Calculated properties

Crystal; Space group; Case; Theory; Result
Pt₃RhSc₂Si₄; P4̄m2; -; r2SCAN meta-GGA; "optical reflectivity R at 450 nm 46 %; optical reflectivity R at 550 nm 46 %; optical reflectivity R at 633 nm 47 %; optical reflectivity R at 650 nm 47 %"
YSb3Te6; P21/m; (10-1) surface; r2SCAN+rVV10; surface IP 4.31 eV